When Pt1 Ta1 in P4/mmm is calculated with r²SCAN+SOC, the density of states within about 0.2 eV of the Fermi energy is 0.519 states/eV per atom.

When Fe6Al2O in Fm-3m is calculated with PBEsol, the density of states within about 0.2 eV of the Fermi energy is 1.204 states/eV per atom, the DOS spin polarization near E_F is -32.11 % and the maximum local spin moment is 1.333 μ_B.

We ran r²SCAN+rVV10 on Zr4TiMg5 in P4/mmm and found that its density of states within about 0.2 eV of the Fermi energy is 0.604 states/eV per atom.

We ran HSE06+D3(BJ) on Nb1 S4 Te2 W2 in Cm (at 3 GPa) and found that its density of states within about 0.2 eV of the Fermi energy is 0.330 states/eV per atom.

When Mo1 Ta1 W2 in Fm-3m is calculated with HSE06, the density of states within about 0.2 eV of the Fermi energy is 0.334 states/eV per atom and the avg. Fermi velocity v_F is 9.279 10⁵ m/s.

When K2 Nb1 O6 Ru1 in Fm-3m is calculated with TM (remark: doubtful: a missing or small moment may come from starting with too little spin, or none), the density of states within about 0.2 eV of the Fermi energy is 0.547 states/eV per atom.

We ran r2SCAN on Cr2 Hf1 N5 Ti2 in R3m (using the HfTi2Mo2N5 cell parameters) (remark: doubtful) and found that its density of states within about 0.2 eV of the Fermi energy is 0.301 states/eV per atom, its DOS spin polarization near E_F is -26.60 % and its maximum local spin moment is 2.502 μ_B.

We ran r²SCAN+rVV10 on Ga1 Ge1 Mo3 Nb3 in R3 and found that its density of states within about 0.2 eV of the Fermi energy is 0.587 states/eV per atom.

We ran r2SCAN on BaCuNiGa in R3m (on the lattice of BaIrNiGa) and found that its density of states within about 0.2 eV of the Fermi energy is 0.690 states/eV per atom, its avg. Fermi velocity v_F is 4.215 10⁵ m/s, its direction-averaged ω_p is 4.372 eV, its basal-plane Drude plasma energy ħω_p is 5.022 eV, its c-axis Drude plasma frequency is 2.624 eV and its bulk resistivity × MFP, directional mean is 13.18 10⁻¹⁶ Ω m².

When Ta6GeSi2 in P-62m is calculated with r2SCAN, the density of states within about 0.2 eV of the Fermi energy is 0.825 states/eV per atom.

We ran LDA on Ga2 Mn1 Ni3 in P-3m1 and found that its density of states within about 0.2 eV of the Fermi energy is 0.603 states/eV per atom, its DOS spin polarization near E_F is -26.09 % and its maximum local spin moment is 3.332 μ_B.

We ran r2SCAN on As1 Mo1 in P-6m2 and found that its density of states within about 0.2 eV of the Fermi energy is 0.429 states/eV per atom, its avg. Fermi velocity v_F is 5.659 10⁵ m/s, its arithmetic mean of the Voigt and Reuss shear moduli is 117.6 GPa, its polycrystalline Young's modulus (Hill) is 293.9 GPa, its single-crystal elastic constant C11 is 294.6 GPa and its single-crystal elastic constant C12 is 107.5 GPa.

We ran r2SCAN on NbTiN in P4/nmm and found that its density of states within about 0.2 eV of the Fermi energy is 0.348 states/eV per atom, its direction-averaged ω_p is 5.239 eV, its basal-plane Drude plasma energy ħω_p is 6.303 eV, its c-axis Drude plasma frequency is 1.700 eV, its bulk resistivity × MFP, directional mean is 12.94 10⁻¹⁶ Ω m² and its (ρλ)_ab is 9.072 10⁻¹⁶ Ω m².

We ran SG4 on Hf1 Te3 in P4/nmm (remark: doubtful) and found that its density of states within about 0.2 eV of the Fermi energy is 0.651 states/eV per atom.

We ran r²SCAN+SOC on a (100)-oriented surface of Cs1 Cu1 F3 in I4/mcm (d_slab = 9.7 Å) (remark: doubtful) and found that its density of states within about 0.2 eV of the Fermi energy is 0.232 states/eV per atom.

When Cd1 Pd6 Sb1 in P4/mmm is calculated with PBEsol, the density of states within about 0.2 eV of the Fermi energy is 0.677 states/eV per atom.